Computed values

Compound & Symmetry & System & Method & Remark & Result \\
\hline
lutetium/hafnium silicate gate stack & - & - & r²SCAN & a learned potential made the glass & work function of the separated electrode 3.00 eV; unrelaxed work of separation 3.65 J/m2 \\
CaAg$_2$Ge$_2$ & I4/mmm & uniaxial [110] strain of +1% & r²SCAN & - & wavenumber of the lowest-lying optical phonon at the Brillouin zone centre (negative if imaginary) 62.01 cm-1 \\